Computed values

Li2Mg(CO3)2 in P-1 by PBE0 -> calculated band gap 8.05 eV
Na3ThCl6F in P63mc by r2SCAN+rVV10 -> magnetic moment per atom 0.00 Bohr magnetons per atom
Pb4Ta2TeSe3 in R3m by r2SCAN+rVV10 -> maximum directional plasma frequency ωp,max 5.30 eV, in-plane averaged ωp 5.30 eV
Ag3PSe4 in Pmn21 by r²SCAN -> average volume per atom 24.4 Å3/atom
KGeBrF2 in P21/m, gap: G0W0 by the Bethe-Salpeter equation (on r2SCAN's bands, from G0W0's gap) -> calculated lowest dipole-allowed excitonic transition energy (using the G_0W_0 gap) 4.94 eV
La2AsTe in P63/mmc by r²SCAN -> ρ 6.18 g/cc, formation energy with respect to competing phases -41 meV atom⁻¹, cohesive energy (E_coh) 5.13 eV/atom, N(EF) 0.54 per eV per atom
AcNiSi3 in I4mm by r²SCAN -> phonon-limited resistivity at 300 K along the most conductive direction (r2SCAN) 10.45 μΩ-cm, resistivity anisotropy ρ_max/ρ_min (r2SCAN) 4.33, Ziman resistivity ρe-ph at T = 77 K (r²SCAN) 1.55 μΩ-cm, temperature coefficient of the phonon-limited resistivity at 300 K in r2SCAN 0.393 % per K, Drude momentum relaxation time at T = 300 K calculated with r²SCAN 15.9 fs, plasma energy ħω_p (r2SCAN) 4.68 eV
TiN(001) surface with an additional 1 N, 1 O and 2 H (configuration 775734) by PBEsol -> relative energy (starting structure = 0) -0.45 eV